Formula; Symmetry; experimental value; Method; Remark; Result
lanthanum iridium fluoride LaIrF₇; #14; -; r2SCAN; -; "upper limit of the phonon spectrum 654 cm^-1; average phonon frequency 268 cm^-1; equivalent Debye temperature for the first phonon frequency moment 514 K; largest phonon band gap 87 cm^-1; zero-point vibrational energy 49.8 meV/atom; specific heat at constant volume at 298 K 0.408 J/g·K"
calcium nickel platinum oxide Ca₂NiPtO₆; #14; -; r2SCAN+U; may be too low, without LO-TO splitting; upper limit of the phonon spectrum 611 cm^-1
strontium palladium vanadium oxide SrPdVO₅; #2; -; r2SCAN; -; "upper limit of the phonon spectrum 935 cm^-1; highest zone-center longitudinal optical phonon frequency 915 cm^-1; average phonon frequency 357 cm^-1; equivalent Debye temperature for the first phonon frequency moment 685 K; largest phonon band gap 71 cm^-1; zero-point vibrational energy 66.4 meV/atom"
calcium copper rhodium oxide Ca₃CuRhO₆; #15; -; r2SCAN; may be too low, without LO-TO splitting; upper limit of the phonon spectrum 642 cm^-1
bismuth magnesium selenide Bi₂MgSe₄; #166; -; r2SCAN+rVV10; -; "upper limit of the phonon spectrum 277 cm^-1; highest zone-center longitudinal optical phonon frequency 277 cm^-1; average phonon frequency 120 cm^-1; equivalent Debye temperature for the first phonon frequency moment 231 K; largest phonon band gap 0 cm^-1; zero-point vibrational energy 22.4 meV/atom"
dysprosium nickel gallium selenide Dy₃NiGaSe₇; #173; -; r2SCAN; -; "upper limit of the phonon spectrum 278 cm^-1; highest zone-center longitudinal optical phonon frequency 278 cm^-1; average phonon frequency 135 cm^-1; equivalent Debye temperature for the first phonon frequency moment 258 K; largest phonon band gap 39 cm^-1; zero-point vibrational energy 25.0 meV/atom"
Be₂GeP₄Sn; #82; -; r2SCAN; -; "upper limit of the phonon spectrum 609 cm^-1; highest zone-center longitudinal optical phonon frequency 609 cm^-1; average phonon frequency 320 cm^-1; equivalent Debye temperature for the first phonon frequency moment 614 K; largest phonon band gap 114 cm^-1; zero-point vibrational energy 59.5 meV/atom"
iron monotelluride; #67; -; r2SCAN+rVV10; -; "upper limit of the phonon spectrum 254 cm^-1; average phonon frequency 146 cm^-1; equivalent Debye temperature for the first phonon frequency moment 281 K; largest phonon band gap 6 cm^-1; zero-point vibrational energy 27.2 meV/atom; specific heat at constant volume at 298 K 0.259 J/g·K"
2H-molybdenum(IV) sulfide; -; Debye temperature 290 K (calorimetric, fit at T near theta/2); r2SCAN+rVV10; -; "upper limit of the phonon spectrum 474 cm^-1; average phonon frequency 296 cm^-1; equivalent Debye temperature for the first phonon frequency moment 568 K; largest phonon band gap 43 cm^-1; zero-point vibrational energy 55.1 meV/atom; specific heat at constant volume at 298 K 0.390 J/g·K"
aluminum oxide chloride; #29; -; r2SCAN+rVV10; -; "upper limit of the phonon spectrum 848 cm^-1; highest zone-center longitudinal optical phonon frequency 848 cm^-1; average phonon frequency 380 cm^-1; equivalent Debye temperature for the first phonon frequency moment 728 K; largest phonon band gap 55 cm^-1; zero-point vibrational energy 70.6 meV/atom"
Ba2CaCu2ZnO6; P4/mmm; -; r2SCAN; -; "upper limit of the phonon spectrum 812 cm^-1; highest zone-center longitudinal optical phonon frequency 809 cm^-1; average phonon frequency 265 cm^-1; equivalent Debye temperature for the first phonon frequency moment 509 K; largest phonon band gap 88 cm^-1; zero-point vibrational energy 49.4 meV/atom"
cesium indium sulfide CsIn₇S₉; #59; -; r2SCAN+rVV10; -; "upper limit of the phonon spectrum 362 cm^-1; average phonon frequency 176 cm^-1; equivalent Debye temperature for the first phonon frequency moment 338 K; largest phonon band gap 16 cm^-1; zero-point vibrational energy 32.7 meV/atom; specific heat at constant volume at 298 K 0.321 J/g·K"